r2SCAN+rVV10 gives cotunnite-type barium bromide chloride a mean electron effective mass of 0.63 electron masses.